Calculated properties

* TlScCl$_{4}$ [P2/c]: r²SCAN+rVV10 energy above hull 47 meV/atom, cohesive energy 4.03 eV/atom, density 3.72 g/cm³, formation energy with spin-orbit coupling -2.026 eV/atom
* FrRb2Au3 [P4/mmm]: r²SCAN energy above hull 21 meV/atom, density 7.48 g/cm³, formation energy with spin-orbit coupling -0.244 eV/atom
* Na$_{2}$CaCeSe$_{4}$ [P2/m]: r²SCAN+rVV10 energy above hull 11 meV/atom, cohesive energy 4.27 eV/atom, density 4.34 g/cm³
* ScAlF$_{6}$ [Fm$\bar{3}$m]: r²SCAN energy above hull 0.0 meV/atom, cohesive energy 5.68 eV/atom, density 2.78 g/cm³
* C20H20Cl2MnN4O2 [P-1]: r²SCAN+rVV10 energy above hull 184 meV/atom, cohesive energy 4.96 eV/atom, density 1.66 g/cm³
* C$_{10}$H$_{12}$Cl$_{2}$CuN$_{4}$O$_{2}$ [P$\bar{1}$]: r²SCAN+rVV10 energy above hull 263 meV/atom, cohesive energy 4.64 eV/atom, density 1.83 g/cm³
* Rb2NaYCl6 [P21/c]: r²SCAN+rVV10 energy above hull 0.0 meV/atom, cohesive energy 3.99 eV/atom, density 2.85 g/cm³
* silver hexafluorogermanate [P2$_{1}$/c]: r²SCAN energy above hull 0.0 meV/atom, cohesive energy 3.71 eV/atom, density 5.57 g/cm³